Computed values

[rev-vdW-DF2] trigonal KNaCl₂ (P-3m1): unit cell volume = 105.3 Å³, number of formula units Z = 1
[GGA-PBE] cubic V₆GaSn (F4₁32): unit cell volume (Z = 8) = 930.6 Å³
[GGA-PBE] Cs4WTeO6 (P3): unit cell volume (12 atoms) = 352.9 Å³, volume per atom = 29.41 Å³
[GGA-PBEsol] Hf10PbSi (C2/m): unit cell volume = 498.0 Å³, number of atoms in the cell = 24